Calculated properties

Crystal & Space group & Theory & Remark & Result \\
\hline
tetragonal Be5Te3Se2 & I-4m2 & r²SCAN+rVV10 & - & cell volume V 403.8 Å³; number of formula units Z 2; volume per atom 20.19 Å³ \\
tetragonal Sc2Ba2O5 & P4/mmm & r²SCAN & - & unit-cell volume 141.2 Å³; number of formula units Z 1 \\
orthorhombic NpLaN2Te & Cmcm & r²SCAN & - & volume of the unit cell (20 atoms) 426.2 Å³ \\
tetragonal Hg5AgLa & P4/mmm & r²SCAN & - & volume of the unit cell (Z = 1) 179.3 Å³ \\
monoclinic Pb3S2Br2 & C2/m & PBEsol & - & unit-cell volume 444.3 Å³; number of formula units Z 2; volume per atom 31.74 Å³ \\
tetragonal In2CS & P-4m2 & r²SCAN & - & unit cell volume 83.02 Å³; number of formula units Z 1 \\
monoclinic Nb2S & C2/m & r²SCAN+D4 & - & unit cell volume (Z = 8) 420.7 Å³ \\
Na4Ge2Se5 & P-1 & r²SCAN+rVV10 & - & unit cell volume 541.0 Å³; number of atoms in the cell 22; volume per atom 24.59 Å³ \\
triclinic TiBe2CsF8 & P-1 & r²SCAN+U & - & unit cell volume 182.0 Å³; number of formula units Z 1 \\
monoclinic HfCs2O3 & P2_1/c & r²SCAN+D3(BJ) & - & cell volume (72 atoms) 1821 Å³ \\
tetragonal Cu15Sb4BSe20 & I-4 & r²SCAN & - & cell volume V 1734 Å³; number of formula units Z 2 \\
orthorhombic Ga4NAs3 & Pmm2 & SOGGA & - & unit cell volume (Z = 1) 153.0 Å³; volume per atom 19.12 Å³ \\
GaAl2In3P3Sb3 & Pmm2 & TM & - & volume of the conventional unit cell (12 atoms) 319.3 Å³ \\
Ti2TaW & F-43m & r²SCAN & - & unit cell volume (Z = 4) 270.1 Å³ \\
cubic AuMn & Pm-3m & LDA & not the ground state & unit cell volume 30.11 Å³; number of formula units Z 1 \\
orthorhombic In3P2As & Imm2 & PET-MAD-S 1.6+D3(BJ) (machine-learned potential) & - & unit cell volume (Z = 2) 314.5 Å³; volume per atom 26.21 Å³ \\
Cu2SiO4 & I41/amd & MACE-MPA-0 (machine-learned potential) & doubtful: it relaxed to a cell whose proportions differ from the given one's by over 8% & cell volume 327.4 Å³; number of formula units Z 4 \\
rhombohedral Co3MnHfSc & R3m & r²SCAN+rVV10 & - & unit cell volume (hexagonal axes) 250.4 Å³; number of atoms in the cell 18 \\
C15 Pt2Er & - & r²SCAN & - & unit-cell volume 439.0 Å³; number of atoms in the cell 24; volume per atom 18.29 Å³ \\
tetragonal Ag4LiH5 & I4/m & PBEsol & - & unit-cell volume 206.2 Å³; number of atoms in the cell 20 \\
monoclinic TiZr3Ge2O12 & C2 & r²SCAN & - & unit-cell volume 761.0 Å³; number of formula units Z 4 \\
tetragonal NiRh2Sc & P4/mmm & PBEsol & - & unit cell volume (Z = 1) 55.06 Å³ \\
rhombohedral Ni17Th2 & R-3m & r²SCAN & - & conventional cell volume (hexagonal axes) 714.2 Å³; number of formula units Z 3; volume per atom 12.53 Å³ \\
orthorhombic VKHFI2 & Pmmm & PBEsol & - & volume of the unit cell 143.3 Å³; number of formula units Z 1; volume per atom 23.89 Å³ \\